DFT results

According to r2SCAN, Rh3Sb2As2 (space group P21/c) has a computed band gap in the presence of spin-orbit coupling of 0.00 eV.
At the r2SCAN level, CuV2Te4 (space group Pm, no. 6) shows a computed band gap in the presence of spin-orbit coupling of 0.00 eV.
At the HSE06 level, Sc6Ge2Te3S (space group C2/m) shows a computed band gap in the presence of spin-orbit coupling of 0.00 eV.
At the r2SCAN+rVV10 level, CsYbInTe3 (space group Cmcm, no. 63) shows a computed band gap in the presence of spin-orbit coupling of 0.00 eV.
According to r2SCAN, MgIr3 (space group Imm2, no. 44) has a computed band gap in the presence of spin-orbit coupling of 0.00 eV.
According to HSE06, a substitutionally disordered alloy of ZnSnSb1.25P0.75 (space group I-42d, no. 122) has a computed band gap in the presence of spin-orbit coupling of 0.34 eV and a computed band gap bowing parameter of 2.30 eV.
At the HSE06 level, SrSnSi (space group C2/m, no. 12) shows a computed band gap in the presence of spin-orbit coupling of 0.00 eV.
According to r2SCAN+rVV10, Sb17S27 (space group P1) has a computed band gap in the presence of spin-orbit coupling of 0.00 eV.
At the HSE06 level, a substitutionally disordered alloy of La2Sn0.2Zr1.8O7 (space group Fd-3m, no. 227) shows a computed band gap in the presence of spin-orbit coupling of 5.67 eV and a computed E_g (direct) of 5.69 eV.
In experiments on Ag3Sn (Pmmn), the band gap is 0 eV (a metal, no gap). According to r2SCAN, Ag3Sn (space group I4/mmm, no. 139) has a computed band gap in the presence of spin-orbit coupling of 0.00 eV.
According to HSE06, GaSn2Bi (space group I-42d) has a computed band gap in the presence of spin-orbit coupling of 0.00 eV.
According to HSE06, a random alloy of B0.923In0.077P (space group F-43m) has a computed band gap in the presence of spin-orbit coupling of 1.78 eV and a computed band gap bowing parameter of 2.93 eV.
According to HSE06, a random alloy of Ge0.976Zr0.024O2 (space group P42/mnm) has a computed band gap in the presence of spin-orbit coupling of 3.74 eV and a computed band gap bowing parameter of 1.64 eV.
According to r2SCAN, La5Pd2Pt5 (space group C2/m, no. 12) has a computed band gap in the presence of spin-orbit coupling of 0.00 eV.
At the r2SCAN+rVV10 level, Pb2BiI (space group R-3m, no. 166) shows a computed band gap in the presence of spin-orbit coupling of 0.00 eV.
According to HSE06, Au9Ga2Bi (space group P6/mmm) has a computed band gap in the presence of spin-orbit coupling of 0.00 eV.